Calculated properties

compound & space group & case & measured & theory & result \\
\hline
rhombohedral Pd$_{3}$Mn & R$\bar{3}$m & - & Pd3Mn (tetragonal, I4/mmm): ordered moment 4.1 μB (for Mn, 77 K) & BEEF-vdW & average DOS within approximately ±0.4 eV of the Fermi level 0.894 states/eV per atom; spin polarization P close to the Fermi level -9.95 %; maximum local spin moment 4.042 Bohr magnetons \\
Sr3Ru2S7 & I4/mmm & - & - & r2SCAN meta-GGA & average DOS within approximately ±0.4 eV of the Fermi level 0.832 states/eV per atom \\
MoPd7Rh & Fmm2 & - & - & r²SCAN-L & average DOS within approximately ±0.4 eV of the Fermi level 0.995 states/eV per atom \\
Fe6Co2PtNi & P4mm & - & - & HISS & average DOS within approximately ±0.4 eV of the Fermi level 0.245 states/eV per atom; spin polarization P close to the Fermi level -20.79 %; maximum local spin moment 3.556 Bohr magnetons \\
orthorhombic ReMo$_{3}$Se$_{8}$ & Imm2 & As$_{Se}$ defect (site 4 of 4), substitution level 1/16 & - & rVV10 & average DOS within approximately ±0.4 eV of the Fermi level 0.249 states/eV per atom \\
VNb2TaC4 & R-3m & N substituting for C (next to 3 Nb and 3 Ta), 1 in 16 & - & HLE17 & average DOS within approximately ±0.4 eV of the Fermi level 0.468 states/eV per atom \\
PdAuSn & I4mm & Cu substituting for Au, 1 in 9 & - & r²SCAN+SOC & average DOS within approximately ±0.4 eV of the Fermi level 0.352 states/eV per atom \\
WMoSi4C6 & P3m1 & B substituting for Si (site 1 of 4), 1 in 16 & - & GGA-PBEsol & average DOS within approximately ±0.4 eV of the Fermi level 0.317 states/eV per atom \\